When URh2Si2 (space group I4/mmm, No. 139) is calculated with DFT-r2SCAN, the average QTAIM charge of U is 1.62 e, the average QTAIM charge of Rh is -0.97 e and the average QTAIM charge of Si is 0.16 e.
We ran DFT-r2SCAN on YScMn2Si2 (space group P4mm) and found that its plasma energy is 1.42 eV, its rms band velocity at the Fermi level is 1.63 ×10⁵ m/s, its bulk resistivity × electron mean free path is 41.9 ×10⁻¹⁶ Ω m², its smallest principal plasma frequency is 1.33 eV, its ωp,max is 1.58 eV and its ρλ product along the best axis is 35.3 ×10⁻¹⁶ Ω m².
We ran r2SCAN+U on Cs2MnSn3O8 (space group R3m, No. 160) and found that its Mn-site μ_spin magnitude (incl. SOC) is 4.20 μB.
When conduction electrons in SrTe3O8 (space group P4_2/m, No. 84) is calculated with r2SCAN + spin-orbit coupling, the Seebeck coefficient α for a doping density of 1e+18/cm³ at 900 K is -699 μV K⁻¹, the Seebeck coefficient α for a doping density of 1e+19/cm³ at 900 K is -501 μV K⁻¹, the Seebeck coefficient α for a doping density of 1e+20/cm³ at 900 K is -306 μV K⁻¹ and the Seebeck coefficient α for a doping density of 1e+21/cm³ at 900 K is -131 μV K⁻¹.